Simulation summary

G0W0@r2SCAN predicts that ZrSnO4 [Cmmm] has a computed direct–fundamental quasiparticle gap difference (G₀W₀, electron–hole interaction neglected) of 0.00 eV.